{"compound": "W2ScCsO8", "space_group": "#164", "method": "r2SCAN", "ion-clamped dielectric constant (r²SCAN)": 2.84}
{"compound": "Al2CS", "space_group": "I-42d", "method": "r2SCAN", "ion-clamped dielectric constant (r²SCAN)": 6.02}